Computed values

compound, symmetry, system, method, result
Au6 Ca2 Ge3, No. 189, -, r²SCAN, nearest neighbours (Au–Ge) 2.48 Å; nearest neighbours (Ca–Au) 3.14 Å
NiAs-type scandium monotelluride, -, "+2% [11̄00] uniaxial strain, lateral dimensions fixed", r²SCAN, "density of states within about 0.2 eV of the Fermi level 0.800 states/eV per atom; energy relative to the unstrained cell 3.186 meV/atom; uniaxial stress, positive in tension 1.804 GPa"